formula	symmetry	case	method	remark	result
Mg5IrPt4	P4/mmm	-	r²SCAN	-	product of resistivity and electron mean free path along the least favourable axis 20.3 ×10⁻¹⁶ Ω m²
AuP$_{3}$	Pmmn, No. 59	-	r²SCAN	-	perceptual lightness L* 70; a* (CIELAB colour) -1; CIE b* -4; chroma in the CIE L*a*b* colour space 4
Y$_{2}$MgZn$_{2}$	Cmmm, No. 65	-	r²SCAN	-	ε$_{2}$ at 0.5 eV excluding the intraband (Drude) term 60; ε$_{2}$ at 0.75 eV excluding the intraband (Drude) term 34; ε$_{2}$ at 1 eV excluding the intraband (Drude) term 22; ε$_{2}$ at 1.25 eV excluding the intraband (Drude) term 17; ε$_{2}$ at 1.5 eV excluding the intraband (Drude) term 18; ε$_{2}$ at 2 eV excluding the intraband (Drude) term 14
substitutional Sn on the Ge site at the NiGe(212)/Ge(001) interface	-	1.55×10¹⁴ cm⁻²	HSE	a coarse k-mesh; an idealized interface; the same calculation in r2SCAN failed its lab check	ΔSBH for electrons (doped − undoped) -0.03 eV
zincite (zinc oxide)	-	complex of Li at an interstitial site and Li incorporated on the Zn sublattice	PBE0	Li_Zn probably holds its hole too weakly here	binding energy (> 0 is attractive) for ($\mathrm{Li_{Zn}}$-$\mathrm{Li_{i}}$)$^{0}$ from $\mathrm{Li_{Zn}}^{-}$ + $\mathrm{Li_{i}}^{+}$ 0.86 eV
YIn$_{3}$Se$_{6}$	P2$_{1}$/m, No. 11	-	HSE	-	theoretical E$_{g}$ (direct) 1.28 eV; theoretical electronic band gap E$_{g}$ with SOC included 0.99 eV
Ta4Li3RbO12	Im-3	-	HSE	-	theoretical min. direct gap 3.925 eV
CsGd(SO4)2	R32	-	r²SCAN	-	hole effective mass in the ab plane 25 mₑ; hole eff. mass (c direction) 8.8 mₑ
Ge$_{2}$Sb$_{2}$Te$_{3}$	R$\bar{3}$m, No. 166	start: r²SCAN	G0W0@r2SCAN	-	excited-electron lifetime at 2 eV from one-shot GW 18.0 fs; G0W0 electron inelastic scattering length at 2 eV 13.9 nm; G0W0 quasiparticle lifetime of holes 2 eV below the Fermi level 4.7 fs; hole λ$_{inel}$ (2 eV, G₀W₀) 3.9 nm; G0W0 electron inelastic scattering length at 5 eV 1.9 nm
BiInSe$_{2}$	R3m, No. 160	T/K = 300	r2SCAN+rVV10	-	a-axis lattice thermal conductivity of a single 100 nm grain 0.97 W/mK; lattice thermal conductivity along the b axis within a single 100 nm grain 0.97 W/mK; lattice thermal conductivity along the c axis within a single 100 nm grain 0.40 W/mK
Sc$_{8}$PtAu$_{2}$	C2/m, No. 12	neutral Au vacancy, under gold-rich conditions	r²SCAN	-	E$_{f}$ (unrelaxed) 3.90 eV; total magnetic moment change ΔM 0.4 Bohr magnetons
EuCo$_{2}$P$_{2}$	I4/mmm, No. 139	-	r²SCAN	-	Eu 5d partial density of states at the Fermi level per eV per Eu atom 0.46; Eu 4f partial density of states at the Fermi level per eV per Eu atom 0.56; Co 3d partial density of states at the Fermi level per eV per Co atom 0.65; P 3p partial density of states at the Fermi level per eV per P atom 0.30